DFT results

Crystal & Symmetry & Functional & dip position in the reflection spectrum [nm] & dip reflectance [%] \\
\hline
Rb$_2$PtI$_5$ & #65 & r²SCAN+rVV10 & 430 & 9 \\
La$_4$Ge$_5$Si$_2$ & #10 & r2SCAN & 460 & 47 \\
HfP & #160 & r2SCAN & 420 & 41 \\
Sr$_2$Zn$_3$In$_4$Ga & #115 & r2SCAN & 490 & 55 \\
Cu$_5$Si$_2$ & #63 & r2SCAN & 470 & 46 \\
Sr3Al11 & Immm & r2SCAN & 670 & 61 \\
Sr$_2$PdH$_6$ & #139 & r2SCAN & 390 & 9 \\
Y4Ag2InAl & R-3m & r2SCAN & 390 & 41 \\